r2SCAN+rVV10 predicts that In8As7N (F-43m, no. 216) has a density of 5.76 g/cm³, an energy above competing phases of 87 meV/atom, a cohesive energy of 3.21 eV/atom and a states at Fermi level of 0.08 per eV per atom.
r2SCAN meta-GGA predicts that GdZn3O4 (P3, no. 143) has a density of 6.51 g/cm³, an energy above competing phases of 87 meV/atom, a cohesive energy of 4.57 eV/atom and a states at Fermi level of 0.04 per eV per atom.